| compound | symmetry | method | result |
|---|---|---|---|
| Ge2Zn3O5 | Cm | r²SCAN0 | cell volume (Z = 2) 269.6 Å³; volume per atom 13.48 Å³ |
| ZnIn2GeN4 | I-42m | DFT-HSE06 | cell volume 213.8 Å³; number of atoms in the cell 16; volume per atom 13.36 Å³ |